At the r²SCAN+rVV10 level, BaCaPdAl [R3m] shows a layer net moment of 0.40 μB per formula unit, a layer thickness between outermost nuclei of 3.97 Å, a layer strain when freed of 2.9 %, a layer spacing in the crystal of 8.16 Å and a shortest contact between layers of 4.53 Å.